First-principles data

Compound & Symmetry & Functional & Result \\
\hline
Y-Ag-Ga compound Y2AgGa & P4/mmm & PBEsol & volume of the unit cell (Z = 1) 89.77 Å³ \\
GaY3N4 & P-43m & PET-OMAD-S (machine-learned potential) & volume of the unit cell (8 atoms) 129.0 Å³; volume per atom 16.12 Å³ \\
W-Mo-Ru compound WMoRu6 & P-6m2 & MACE-MPA-0 (machine-learned potential) & volume of the unit cell 115.9 Å³; number of formula units Z 1; volume per atom 14.48 Å³ \\
dibismuth triselenide (Bi2Se3) & Pccn & r2SCAN & volume of the unit cell (20 atoms) 658.3 Å³ \\
ZrTaSTe3 & P3m1 & SCAN+rVV10 & volume of the unit cell 158.9 Å³; number of atoms in the cell 6 \\
Ag4OBrI & I4mm & SevenNet-l3i5 (machine-learned potential) & volume of the unit cell 309.4 Å³; number of formula units Z 2 \\
tantalum iridium germanide TaIrGe & Pnma & r2SCAN & volume of the unit cell (12 atoms) 185.3 Å³; volume per atom 15.44 Å³ \\
rubidium niobium oxide Rb4NbO4 & C2/m & PBEsol & volume of the unit cell (Z = 2) 411.4 Å³ \\
yttrium osmium boride YOs2B2 & I4/mmm & r2SCAN & volume of the unit cell 151.0 Å³; number of formula units Z 2 \\
V2O3(SeO3)2 & P21/c & r2SCAN & volume of the unit cell (Z = 4) 697.3 Å³ \\
cubic aluminium trifluoride & - & PBEsol & volume of the unit cell 46.97 Å³; number of atoms in the cell 4 \\
Ti-Cu-Al compound Ti5Cu4Al & P4/mmm & MACE-MPA-0 (machine-learned potential) & volume of the unit cell (10 atoms) 148.0 Å³ \\
Zr-Nb-Pd compound Zr6NbPd5 & Immm & r2SCAN & volume of the unit cell 450.0 Å³; number of atoms in the cell 24; volume per atom 18.75 Å³ \\
HfGeTe & P4/nmm & r2SCAN+D4 & volume of the unit cell 127.3 Å³; number of formula units Z 2 \\
Na3Sr3Sb2Bi & P-62m & optB88-vdW & volume of the unit cell 289.4 Å³; number of atoms in the cell 9 \\
sodium beryllium phosphide NaBeP & P4/nmm & MACE-MPA-0 (machine-learned potential) & volume of the unit cell 94.04 Å³; number of atoms in the cell 6 \\
titanium niobium oxide TiNbO4 & Cmmm & r2SCAN & volume of the unit cell (12 atoms) 133.6 Å³; volume per atom 11.13 Å³ \\
BaSbSe2F & P21/c & rVV10 & volume of the unit cell (20 atoms) 563.9 Å³; volume per atom 28.19 Å³ \\
Li2AuGeTe4 & I-42m & r2SCAN+rVV10 & volume of the unit cell 469.9 Å³; number of atoms in the cell 16; volume per atom 29.37 Å³ \\
indium gallium nitride InGaN2 & P-4m2 & SevenNet-0 (machine-learned potential) & volume of the unit cell (4 atoms) 55.34 Å³ \\
molybdenum(IV) oxide (MoO2) & Fm-3m & SevenNet-l3i5 (machine-learned potential) & volume of the unit cell 129.7 Å³; number of atoms in the cell 12 \\
zirconium tin silicide Zr6SnSi & Pm-3 & r2SCAN & volume of the unit cell 170.0 Å³; number of formula units Z 1 \\
ScSbO4 & P2/c & SevenNet-l3i5+D3(BJ) (machine-learned potential) & volume of the unit cell (12 atoms) 141.5 Å³ \\
hafnium tantalum niobium nitride HfTaNb2N4 & P3m1 & PET-MAD-S 1.6 (machine-learned potential) & volume of the unit cell 88.72 Å³; number of formula units Z 1 \\
Ta-Mn-Fe-Cd compound TaMn2Fe2Cd & C2 & PBEsol & volume of the unit cell 153.8 Å³; number of atoms in the cell 12; volume per atom 12.82 Å³ \\
TaSi5Mo2Ru4 & I4/mmm & HSE06 & volume of the unit cell 318.5 Å³; number of formula units Z 2 \\
Fe2CoPd & Fm-3m & r2SCAN & volume of the unit cell (Z = 4) 205.0 Å³ \\
Mn & Im-3m & PBE & volume of the unit cell 21.99 Å³; number of atoms in the cell 2; volume per atom 10.99 Å³ \\
tantalum beryllium carbide TaBe2C2 & P-3m1 & r2SCAN & volume of the unit cell (5 atoms) 42.85 Å³ \\
V-Ag-Au compound VAgAu6 & P4/mmm & r2SCAN & volume of the unit cell (Z = 1) 138.1 Å³ \\
dipotassium disulfide (KS) & P63/mmc & SevenNet-l3i5 (machine-learned potential) & volume of the unit cell (8 atoms) 253.7 Å³ \\
strontium platinum indium silicide Sr2Pt2InSi & P4mm & vdW-DF2 & volume of the unit cell (6 atoms) 165.8 Å³; volume per atom 27.63 Å³ \\